Simulation summary

- HfRh₂Si₂ in I4/mmm: r2SCAN energy above hull 40 meV/atom, cohesive energy 6.29 eV/atom, states at Fermi level 0.34 per eV per atom, unenhanced Sommerfeld coefficient 3.95 mJ/(mol K²), density 9.73 g/cm³, formation energy with spin-orbit coupling -0.966 eV/atom
- MgNi₃As₂ in C2/m: r2SCAN energy above hull 12 meV/atom, cohesive energy 3.94 eV/atom, states at Fermi level 0.45 per eV per atom, unenhanced Sommerfeld coefficient 6.36 mJ/(mol K²), density 6.96 g/cm³
- Ta3NbGe2C2 in P3m1: r2SCAN energy above hull 18 meV/atom, cohesive energy 7.21 eV/atom, states at Fermi level 0.30 per eV per atom, unenhanced Sommerfeld coefficient 5.60 mJ/(mol K²), density 11.77 g/cm³, formation energy with spin-orbit coupling -0.552 eV/atom
- Y₅Pd₄Ga in P4/mmm: r2SCAN energy above hull 46 meV/atom, cohesive energy 4.83 eV/atom, states at Fermi level 0.54 per eV per atom, unenhanced Sommerfeld coefficient 12.8 mJ/(mol K²), density 7.19 g/cm³
- Hf3V3N in Fd-3m: r2SCAN energy above hull 4 meV/atom, cohesive energy 6.01 eV/atom, states at Fermi level 0.81 per eV per atom, unenhanced Sommerfeld coefficient 13.30 mJ/(mol K²), density 10.69 g/cm³, formation energy with spin-orbit coupling -0.600 eV/atom
- Sc₃PdCu₂Al₃ in P-62m: r2SCAN energy above hull 15 meV/atom, cohesive energy 4.47 eV/atom, states at Fermi level 0.50 per eV per atom, unenhanced Sommerfeld coefficient 10.71 mJ/(mol K²), density 4.89 g/cm³
- La₈Ag₂Sn in C2/m: r2SCAN energy above hull 30 meV/atom, cohesive energy 3.95 eV/atom, states at Fermi level 1.02 per eV per atom, unenhanced Sommerfeld coefficient 26.5 mJ/(mol K²), density 6.79 g/cm³, formation energy with spin-orbit coupling -0.271 eV/atom
- Ca₂Pd₃AgAs₄ in P-4m2: r2SCAN energy above hull 59 meV/atom, cohesive energy 3.78 eV/atom, states at Fermi level 0.27 per eV per atom, unenhanced Sommerfeld coefficient 6.4 mJ/(mol K²), density 6.84 g/cm³
- CoRh₂Pd in R3m: r2SCAN energy above hull 42 meV/atom, cohesive energy 4.90 eV/atom, states at Fermi level 0.96 per eV per atom, unenhanced Sommerfeld coefficient 9.08 mJ/(mol K²), density 11.41 g/cm³
- MoPt₂Si₃ in Pmc2₁: r2SCAN energy above hull 0.0 meV/atom, cohesive energy 5.81 eV/atom, states at Fermi level 0.18 per eV per atom, unenhanced Sommerfeld coefficient 2.58 mJ/(mol K²), density 10.73 g/cm³, formation energy with spin-orbit coupling -0.629 eV/atom
- Sc₂Ni₃Si₅ in Cmc2₁: r2SCAN energy above hull 67 meV/atom, cohesive energy 5.20 eV/atom, states at Fermi level 0.26 per eV per atom, unenhanced Sommerfeld coefficient 6.1 mJ/(mol K²), density 4.93 g/cm³
- SbTe₂Se₆ in C2/m: r2SCAN+rVV10 energy above hull 35 meV/atom, cohesive energy 2.72 eV/atom, states at Fermi level 0.29 per eV per atom, unenhanced Sommerfeld coefficient 6.21 mJ/(mol K²), density 5.74 g/cm³, formation energy with spin-orbit coupling -0.045 eV/atom
- La₃Fe₄Al₂ in C2/m: r2SCAN energy above hull 194 meV/atom, cohesive energy 4.20 eV/atom, states at Fermi level 0.68 per eV per atom, unenhanced Sommerfeld coefficient 14.49 mJ/(mol K²), density 5.88 g/cm³
- La₃Cu₂Sn₃ in Cmcm: r2SCAN energy above hull 49 meV/atom, cohesive energy 4.35 eV/atom, states at Fermi level 0.48 per eV per atom, unenhanced Sommerfeld coefficient 9.04 mJ/(mol K²), density 7.18 g/cm³, formation energy with spin-orbit coupling -0.684 eV/atom
- PdPt₁₅Cu₄ in P4/mmm: r2SCAN energy above hull 0.0 meV/atom, cohesive energy 5.36 eV/atom, states at Fermi level 0.85 per eV per atom, unenhanced Sommerfeld coefficient 40.0 mJ/(mol K²), density 18.73 g/cm³, formation energy with spin-orbit coupling -0.106 eV/atom
- Ca₄AuInPb₂ in R-3m: r2SCAN energy above hull 22 meV/atom, cohesive energy 3.17 eV/atom, states at Fermi level 0.12 per eV per atom, unenhanced Sommerfeld coefficient 2.32 mJ/(mol K²), density 6.60 g/cm³, formation energy with spin-orbit coupling -0.711 eV/atom